crystal; space group; system; theory; remark; result
Hf4AuGeN2; P-6m2; -; DFT (r2SCAN); -; "elastic constant (C11) 286 GPa; elastic constant (C12) 119 GPa; elastic constant (C13) 138 GPa; elastic constant (C33) 321 GPa; elastic constant (C44) 101 GPa"
Cd₂GeAs₄; Pnma, #62; -; DFT (r2SCAN); -; "vibrational free energy (50 K) 26 meV/atom; vibrational free energy (100 K) 21 meV/atom; vibrational free energy (200 K) -3 meV/atom; vibrational free energy (298 K) -37 meV/atom; vibrational free energy (600 K) -186 meV/atom; vibrational free energy (1000 K) -444 meV/atom"
Zr₆C₃N₂; C2/m, #12; -; MACE-MPA-0 (machine-learned potential); without LO-TO splitting; top optical phonon 546 cm-1
CrMnRhGe; F4̄3m, #216; -; DFT (r2SCAN); -; log moment slope with log volume 1.10
W (110) in contact with corundum-type Al₂O₃ (112̄0); -; -; r²SCAN+rVV10; this method failed a lab check: a work of adhesion's change between two substrates; "work of separation 2.09 J/m²; work of adhesion (at most twice the metal's surface energy) 2.09 J/m²; contact angle 118 degrees"
BiGa₂Al(BO₃)₄; C2, #5; -; r²SCAN shifted to the HSE06 gap; -; "refractive index at long wavelengths 1.88; electronic permittivity 3.52; refractive index at 589 nm 1.90; birefringence at long wavelengths 0.081; birefringence at 589 nm 0.086; Abbe number 44"
CrO3; Ama2; As on Cr's site; r²SCAN+rVV10 with HSE06 band edges; -; "unpaired electrons (charge +2) 1; unpaired electrons (charge +1) 0.00; unpaired electrons (charge 0) 1; unpaired electrons (charge -1) 0.00"
CaCu5-type ThIr₅; -; -; DFT (r2SCAN); -; resistivity times mean free path along worst axis 10.6 ×10⁻¹⁶ Ω m²